Calculated properties

Within r2SCAN, orthorhombic V6CrRh (Cmmm, no. 65) is found to have a bulk modulus of 179 GPa.
Within PET-OMAD-S (machine-learned potential), LuSc3CS3 (Amm2) is found to have a bulk modulus of 108 GPa.
Within r2SCAN, tetragonal Ti5FePd14 (P4/m, no. 83) is found to have a bulk modulus of 188 GPa.
Within r²SCAN+rVV10, ScSb (P63/mmc) is found to have a bulk modulus of 73 GPa. Experiment gives ScSb (Fm-3m) a bulk modulus of 58 GPa.